Simulation summary

According to r2SCAN, Cs2BaCeO4 (C2/m) has a ρ_calc of 5.88 g/cm^3, a formation energy with respect to competing phases of -15 meV/atom and an atomisation energy per atom of 4.95 eV/atom.

At the HSE06 level, elpasolite K₂NaInF₆ shows a cell volume per atom of 16 A^3/atom.